Computed values

rhombohedral CuNiSn4 (space group No. 166) | HSE06 | volume of the unit cell (hexagonal axes) 380.3 Å³ | number of atoms in the cell 18
Hf3NbN4 (space group R-3m) | vdW-DF-cx | unit cell volume (hexagonal axes) 272.6 Å³ | number of atoms in the cell 24
hexagonal ZrMn6Sn4Ge2 (space group No. 191) | r²SCAN | unit cell volume 224.1 Å³ | number of formula units Z 1 | volume per atom 17.24 Å³
tetragonal ordered Hf0.5Ti0.5O2 (space group No. 115) | GGA-PBEsol | unit cell volume (6 atoms) 61.91 Å³